DFT results

Within a learned potential, harmonic, on a structure that the potential relaxed and DFT didn't, BeF5Lu [Pnma, no. 62] is found to have a frequency of the softest zone-centre optic mode with a machine-learning interatomic potential (negative when imaginary) of 45 cm-1, a MLIP highest zone-center phonon frequency without the non-analytical correction of 965 cm-1, a lowest phonon frequency at cell-doubling wavevectors from a machine-learning potential (negative if imaginary) of 26 cm-1, a largest imaginary phonon frequency from a machine-learning potential (given as negative, 0 if none) of 0 cm-1, a maximum phonon frequency (machine-learning potential) of 974 cm-1 and a mean phonon frequency ⟨ω⟩ (MLIP) of 350 cm-1.
Within r2SCAN, PdSi3Sr [I4mm, no. 107] is found to have a volume per atom of 18.6 Å3/atom.
Within rev-vdW-DF2, BiSiTe3 [R-3] is found to have a ΔHf of -0.16 eV/atom.
Within PBEsol, In2LiMg2 [Cmcm, no. 63] (wavelength: 300, thickness: 10) is found to have a b* (yellowness/blueness) of -1, a metric chroma (C*) of 1, a solar absorptance of a flat surface of 18 %, a visible light transmittance of a film 10 nm thick of 17 %, a hyperbolic bandwidth of 0.00 eV and a polarization contrast in reflectance at 300 nm of 3 points.